Within r²SCAN, Ra₂HIO₆ in Cm, No. 8 is found to have an electric field gradient Vzz at I of 9.97 ×10²¹ V/m², a ηQ(I) of 0.17, a magnitude of the I quadrupole coupling constant of 166 MHz and a highest ν_NQR(I) of 49.5 MHz.
ZnIr₂HfLa in I4̄m2, No. 119 was studied in r²SCAN, where its electric field gradient Vzz at Zn equals 0.17 ×10²¹ V/m², its ηQ(Zn) equals 0.00, its magnitude of the Zn quadrupole coupling constant equals 0.502 MHz and its highest ν_NQR(Zn) equals 0.151 MHz.
Within r²SCAN+U+rVV10, C18H30Ni2O24Zn in C2 is found to have an electric field gradient Vzz at Zn of 3.34 ×10²¹ V/m², a ηQ(Zn) of 0.40, a magnitude of the Zn quadrupole coupling constant of 9.84 MHz, a highest ν_NQR(Zn) of 2.86 MHz, an electric field gradient Vzz at Ni of -2.17 ×10²¹ V/m² and a ηQ(Ni) of 0.42.
USr₂KSe₅ in Immm, No. 71 was studied in r²SCAN+rVV10, where its electric field gradient Vzz at K equals 0.87 ×10²¹ V/m², its ηQ(K) equals 0.72, its magnitude of the K quadrupole coupling constant equals 1.27 MHz, its highest ν_NQR(K) equals 0.688 MHz, its electric field gradient Vzz at Sr equals -3.81 ×10²¹ V/m² and its ηQ(Sr) equals 0.49.
Within r²SCAN, RuCuZn in P4/nmm is found to have an electric field gradient Vzz at Cu of 0.55 ×10²¹ V/m², a ηQ(Cu) of 0.00, a magnitude of the Cu quadrupole coupling constant of 2.92 MHz, a highest ν_NQR(Cu) of 1.46 MHz, an electric field gradient Vzz at Zn of -0.65 ×10²¹ V/m² and a ηQ(Zn) of 0.00.
TiK₂Se₃ in C2/c, No. 15 was studied in r²SCAN+rVV10, where its electric field gradient Vzz at K equals 1.68 ×10²¹ V/m², its ηQ(K) equals 0.36, its magnitude of the K quadrupole coupling constant equals 2.45 MHz, its highest ν_NQR(K) equals 1.25 MHz, its electric field gradient Vzz at Ti equals -1.06 ×10²¹ V/m² and its ηQ(Ti) equals 0.75.
CoNb₂Zr in P2₁/m, No. 11 was studied in r²SCAN, where its electric field gradient Vzz at Zr equals -3.33 ×10²¹ V/m², its ηQ(Zr) equals 0.44, its magnitude of the Zr quadrupole coupling constant equals 14.2 MHz, its highest ν_NQR(Zr) equals 4.11 MHz, its electric field gradient Vzz at Nb equals 1.28 ×10²¹ V/m² and its ηQ(Nb) equals 0.48.
Within r²SCAN, NiCoScB₂ in I4̄m2, No. 119 is found to have an electric field gradient Vzz at B of -0.18 ×10²¹ V/m², a ηQ(B) of 0.35, a magnitude of the B quadrupole coupling constant of 0.180 MHz and a highest ν_NQR(B) of 0.092 MHz.